According to PBE+D3(BJ), ZrTiS4 (No. 164) has a volume of the conventional unit cell of 119.6 Å³, a number of formula units Z of 1 and a volume per atom of 19.93 Å³.
According to DFT (r2SCAN), Au3AgPd2 (No. 70) has a volume of the conventional unit cell (48 atoms) of 793.0 Å³.
According to r2SCAN+rVV10, BeMg3Se4 (No. 121) has a volume of the conventional unit cell of 376.5 Å³, a number of atoms in the cell of 16 and a volume per atom of 23.53 Å³.
According to PBE+D3(BJ), γ-GaSe has a volume of the conventional unit cell (hexagonal axes, 12 atoms) of 293.0 Å³.
According to DFT (r2SCAN), ZnRhPr (No. 62) has a volume of the conventional unit cell (24 atoms) of 485.5 Å³.
At the PBE0 level, Al4SiC4 (P63mc) shows a volume of the conventional unit cell (18 atoms) of 200.6 Å³.
At the PBE+D3(BJ) level, GaSb3Se2Te4 (Pm) shows a volume of the conventional unit cell of 283.2 Å³ and a number of atoms in the cell of 10.
At the r2SCAN+U level, CrKF4 (No. 123) shows a volume of the conventional unit cell of 91.86 Å³ and a number of formula units Z of 1.
According to r2SCAN+rVV10, CsNi3Ge3 (P-3m1) has a volume of the conventional unit cell of 337.3 Å³ and a number of formula units Z of 2.
At the hybrid DFT (HSE06) level, Al3Ga3As4Sb2 (No. 156) shows a volume of the conventional unit cell of 299.5 Å³ and a number of formula units Z of 1.
At the MACE-MPA-0+D3(BJ) (machine-learned potential) level, Sn2ZrTiO6 (Amm2) (remark: doubtful: it relaxed to a cell whose proportions differ from the given one's by over 8%) shows a volume of the conventional unit cell (20 atoms) of 282.0 Å³.
At the DFT (LDA) level, CrPdO2 delafossite shows a volume of the conventional unit cell (hexagonal axes) of 123.0 Å³ and a number of formula units Z of 3.
According to DFT (r2SCAN), SnGeO4 (No. 152) has a volume of the conventional unit cell of 271.1 Å³ and a number of formula units Z of 3.
According to PET-OMat-S (machine-learned potential), Zr8Ir5RhPd2 (Cm) has a volume of the conventional unit cell of 599.6 Å³ and a number of atoms in the cell of 32.
At the DFT (r2SCAN) level, InTiCaSi2 (No. 36) shows a volume of the conventional unit cell of 413.4 Å³, a number of atoms in the cell of 20 and a volume per atom of 20.67 Å³.
At the DFT (LDA) level, ScYF6 (No. 225) shows a volume of the conventional unit cell (32 atoms) of 563.6 Å³.
At the DFT (PBE) level, LiH (Fm-3m) shows a volume of the conventional unit cell (Z = 4) of 63.93 Å³.
According to DFT (r2SCAN), Rb2As4O7 (No. 5) has a volume of the conventional unit cell of 563.7 Å³ and a number of formula units Z of 2.
At the DFT (PBEsol) level, Ti4C2SnP (No. 187) shows a volume of the conventional unit cell of 107.2 Å³, a number of atoms in the cell of 8 and a volume per atom of 13.40 Å³.
At the HSE03 level, AgZr2Lu2 (No. 139) shows a volume of the conventional unit cell of 242.6 Å³ and a number of formula units Z of 2.
According to DFT (r2SCAN), LiRbO2 (No. 12) has a volume of the conventional unit cell of 226.4 Å³ and a number of atoms in the cell of 16.
According to r2SCAN+rVV10, Sn5O8 (No. 14) has a volume of the conventional unit cell of 734.8 Å³, a number of atoms in the cell of 52 and a volume per atom of 14.13 Å³.
According to DFT (r2SCAN), BiSCl (No. 62) has a volume of the conventional unit cell (12 atoms) of 326.4 Å³.
According to MACE-MPA-0 (machine-learned potential), Al2BPAs2 (P3m1) has a volume of the conventional unit cell (6 atoms) of 116.9 Å³.
According to CHGNet 0.3.0 (machine-learned potential), Hf2WSiO8 (No. 3) has a volume of the conventional unit cell (Z = 1) of 134.4 Å³.
At the DFT (r2SCAN) level, NbN2 (No. 12) shows a volume of the conventional unit cell (Z = 4) of 121.7 Å³.
At the DFT (PBEsol) level, Cs2SiCl2F4 (No. 139) shows a volume of the conventional unit cell of 404.4 Å³ and a number of atoms in the cell of 18.
At the r2SCAN+rVV10 level, Ca2AsN3 (No. 36) shows a volume of the conventional unit cell (Z = 4) of 358.6 Å³.
According to DFT (PBEsol), Pd2LaP2 (No. 139) has a volume of the conventional unit cell of 170.8 Å³, a number of atoms in the cell of 10 and a volume per atom of 17.08 Å³.
At the DFT (PBEsol) level, NaLiTa2O6 (R3) shows a volume of the conventional unit cell (hexagonal axes) of 339.9 Å³, a number of formula units Z of 3 and a volume per atom of 11.33 Å³.
According to OFR2, RuTiHf2 (No. 123) has a volume of the conventional unit cell (Z = 1) of 71.74 Å³ and a volume per atom of 17.94 Å³.
According to DFT (r2SCAN), CsTl3F4 (P63mc) has a volume of the conventional unit cell (16 atoms) of 425.6 Å³.